{"formula": "cubic GeTe (100) with a CsF (100) overlayer", "xc": "r²SCAN+rVV10", "ideal work of separation [J m-2]": 0.256, "closest atomic contact across the interface [Å]": 3.91, "interfacial dipole [eV]": -0.261}
{"formula": "Zr2AgNi3In2", "sg": "P-4m2", "case": "+3% uniaxial strain along [001]", "xc": "SOGGA11", "mean atomic volume [Å^3/atom]": 17.6}
{"formula": "calcium ferrite-type strontium scandate", "case": "paired Sc-on-Sr and Sr-on-Sc antisites, charge: 0", "xc": "r²SCAN", "remark": "ends as another defect, in which an exchanged atom lies far from the site that it was given", "close anti-site pair energy [eV]": 2.67}
{"formula": "alpha-oxygen", "case": "initial structure: C2/c", "xc": "rVV10", "VRH shear modulus G [GPa]": 1.89, "Young's modulus (Voigt–Reuss–Hill average) [GPa]": 5.06, "highest spin moment of any atom [Bohr magnetons]": 0.644, "energy relative to the C2/m phase [meV atom⁻¹]": -3.77, "isotropic Poisson ratio (VRH)": 0.343}
{"formula": "LaYRe2CSi2", "sg": "Cm", "xc": "HSE12", "calculated energy gap [eV]": 0.00}
{"formula": "PdP4", "sg": "C2/c", "xc": "r²SCAN", "mean atomic volume [Å^3/atom]": 17.3}
{"formula": "C12H8CuN4O2", "sg": "P2_1", "xc": "r²SCAN+rVV10", "depth of the opposite-spin VBM below the overall VBM [eV]": 0.06, "opposite-spin conduction band edge above the CBM [eV]": 1.10}
{"formula": "MgTi3O6", "sg": "R-3", "case": "(11-20)-oriented surface, thickness t = 10.3 Å", "xc": "PBEsol", "CBM depth below vacuum [eV]": 3.96}